Calculated properties

formula; space group; method; result
Cl1 O1 Rb3; #62; r2SCAN+rVV10; "average QTAIM atomic volume of Rb 28.2 Å^3; average QTAIM atomic volume of O 21.4 Å^3; average QTAIM atomic volume of Cl 36.3 Å^3"
SrCuIrO6; C2; DFT (r2SCAN); "average QTAIM atomic volume of Sr 17.5 Å^3; average QTAIM atomic volume of Cu 8.2 Å^3; average QTAIM atomic volume of Ir 10.4 Å^3; average QTAIM atomic volume of O 14.3 Å^3"
Au1 Cu4 Mn1; #47; DFT (r2SCAN); "average QTAIM atomic volume of Mn 11.7 Å^3; average QTAIM atomic volume of Cu 12.2 Å^3; average QTAIM atomic volume of Au 18.1 Å^3"
Ge1 Ir2 Ni1; #69; DFT (r2SCAN); "average QTAIM atomic volume of Ir 16.1 Å^3; average QTAIM atomic volume of Ni 9.9 Å^3; average QTAIM atomic volume of Ge 10.7 Å^3"
Ag1 Ba2 Ge4 Mg3; #115; DFT (r2SCAN); "average QTAIM atomic volume of Ba 27.8 Å^3; average QTAIM atomic volume of Mg 7.5 Å^3; average QTAIM atomic volume of Ag 24.0 Å^3; average QTAIM atomic volume of Ge 35.4 Å^3"
Ca3 Hf1 P6 Th2; #12; DFT (r2SCAN); "average QTAIM atomic volume of Ca 13.9 Å^3; average QTAIM atomic volume of Th 21.6 Å^3; average QTAIM atomic volume of Hf 14.2 Å^3; average QTAIM atomic volume of P 31.8 Å^3"
PtCuGa; P3m1; DFT (r2SCAN); "average QTAIM atomic volume of Pt 18.6 Å^3; average QTAIM atomic volume of Cu 11.3 Å^3; average QTAIM atomic volume of Ga 11.7 Å^3"
Ag2 Ba3 In1; #65; DFT (r2SCAN); "average QTAIM atomic volume of Ba 30.8 Å^3; average QTAIM atomic volume of Ag 38.9 Å^3; average QTAIM atomic volume of In 44.1 Å^3"
MnAu2Zn3; Cmmm; DFT (r2SCAN); "average QTAIM atomic volume of Mn 11.9 Å^3; average QTAIM atomic volume of Au 20.5 Å^3; average QTAIM atomic volume of Zn 12.7 Å^3"
Ag1 Ba1 Ca2; #71; DFT (r2SCAN); "average QTAIM atomic volume of Ba 36.7 Å^3; average QTAIM atomic volume of Ca 33.2 Å^3; average QTAIM atomic volume of Ag 51.2 Å^3"
Heusler Rh2MnAl; -; DFT (r2SCAN); "average QTAIM atomic volume of Rh 19.3 Å^3; average QTAIM atomic volume of Mn 9.9 Å^3; average QTAIM atomic volume of Al 5.8 Å^3"
Cl2 Eu1 N2 Sr3; #8; DFT (r2SCAN); "average QTAIM atomic volume of Sr 18.7 Å^3; average QTAIM atomic volume of Eu 20.7 Å^3; average QTAIM atomic volume of N 21.3 Å^3; average QTAIM atomic volume of Cl 30.5 Å^3"
Co1 Pt3 V2; #65; DFT (r2SCAN); "average QTAIM atomic volume of V 9.6 Å^3; average QTAIM atomic volume of Co 10.9 Å^3; average QTAIM atomic volume of Pt 18.0 Å^3"
Al2SnO5; Cmcm; DFT (r2SCAN); "average QTAIM atomic volume of Al 3.3 Å^3; average QTAIM atomic volume of Sn 10.4 Å^3; average QTAIM atomic volume of O 14.1 Å^3"
Mo1 Ni5; #189; DFT (r2SCAN); "average QTAIM atomic volume of Mo 12.8 Å^3; average QTAIM atomic volume of Ni 10.9 Å^3"
Rh1 Sr1 Zn1; #129; DFT (r2SCAN); "average QTAIM atomic volume of Sr 22.9 Å^3; average QTAIM atomic volume of Rh 23.4 Å^3; average QTAIM atomic volume of Zn 24.6 Å^3"
Cu3 Ga1 La2; #44; DFT (r2SCAN); "average QTAIM atomic volume of La 23.5 Å^3; average QTAIM atomic volume of Cu 20.2 Å^3; average QTAIM atomic volume of Ga 22.5 Å^3"
I2 Pu1 Se2; #2; r2SCAN+rVV10; "average QTAIM atomic volume of Pu 20.1 Å^3; average QTAIM atomic volume of Se 31.6 Å^3; average QTAIM atomic volume of I 45.5 Å^3"
As1 Cs1 F3 I1; #12; DFT (r2SCAN); "average QTAIM atomic volume of Cs 39.3 Å^3; average QTAIM atomic volume of As 16.3 Å^3; average QTAIM atomic volume of I 53.9 Å^3; average QTAIM atomic volume of F 16.1 Å^3"
La1 Li3 Se6 Y2; #12; DFT (r2SCAN); "average QTAIM atomic volume of Li 4.2 Å^3; average QTAIM atomic volume of La 21.4 Å^3; average QTAIM atomic volume of Y 15.1 Å^3; average QTAIM atomic volume of Se 37.7 Å^3"
Al1 B2 Fe6; #71; DFT (r2SCAN); "average QTAIM atomic volume of Fe 11.6 Å^3; average QTAIM atomic volume of Al 6.2 Å^3; average QTAIM atomic volume of B 8.5 Å^3"
Rb3 S6 Sc1 Y2; #12; r2SCAN+rVV10; "average QTAIM atomic volume of Rb 26.7 Å^3; average QTAIM atomic volume of Y 14.5 Å^3; average QTAIM atomic volume of Sc 10.5 Å^3; average QTAIM atomic volume of S 32.0 Å^3"
La3 O7 Te1; #63; DFT (r2SCAN); "average QTAIM atomic volume of La 18.8 Å^3; average QTAIM atomic volume of Te 11.4 Å^3; average QTAIM atomic volume of O 15.0 Å^3"
Cr1 O9 Sr3 Ti2; #12; r2SCAN+U; "average QTAIM atomic volume of Sr 15.3 Å^3; average QTAIM atomic volume of Cr 6.6 Å^3; average QTAIM atomic volume of Ti 6.6 Å^3; average QTAIM atomic volume of O 12.2 Å^3"
Cs1 Cu1 O2; #63; DFT (r2SCAN); "average QTAIM atomic volume of Cs 36.9 Å^3; average QTAIM atomic volume of Cu 12.7 Å^3; average QTAIM atomic volume of O 16.2 Å^3"
Mo1 Pd5 Zn4; #123; DFT (r2SCAN); "average QTAIM atomic volume of Mo 14.6 Å^3; average QTAIM atomic volume of Pd 16.4 Å^3; average QTAIM atomic volume of Zn 11.2 Å^3"
RbV2Br8; P-1; r2SCAN+U+rVV10; "average QTAIM atomic volume of Rb 29.6 Å^3; average QTAIM atomic volume of V 11.3 Å^3; average QTAIM atomic volume of Br 40.5 Å^3"
PdAl2; Pnma; DFT (r2SCAN); "average QTAIM atomic volume of Pd 27.6 Å^3; average QTAIM atomic volume of Al 8.6 Å^3"
Ga3 Ni2 Y1; #191; DFT (r2SCAN); "average QTAIM atomic volume of Y 15.7 Å^3; average QTAIM atomic volume of Ni 15.0 Å^3; average QTAIM atomic volume of Ga 16.2 Å^3"
Cs1 Pu1 Se3 Tl1; #11; r2SCAN+rVV10; "average QTAIM atomic volume of Cs 38.1 Å^3; average QTAIM atomic volume of Tl 32.1 Å^3; average QTAIM atomic volume of Pu 20.6 Å^3; average QTAIM atomic volume of Se 35.5 Å^3"
ordered RuBr0.5Cl2.5; #59; r2SCAN+rVV10; "average QTAIM atomic volume of Ru 13.0 Å^3; average QTAIM atomic volume of Br 29.3 Å^3; average QTAIM atomic volume of Cl 25.7 Å^3"
Cd2 Cl7 Cs3; #139; r2SCAN+rVV10; "average QTAIM atomic volume of Cs 37.5 Å^3; average QTAIM atomic volume of Cd 15.4 Å^3; average QTAIM atomic volume of Cl 31.3 Å^3"